DFT results

formula, space group, functional, result
ZrVF6, "Fm-3m, cubic", r2SCAN+U, unit-cell volume (32 atoms) 543.7 Å³
CuPt-ordered InGaP2, R3m, PBEsol, unit-cell volume (hexagonal axes) 272.5 Å³; number of atoms in the cell 12; volume per atom 22.71 Å³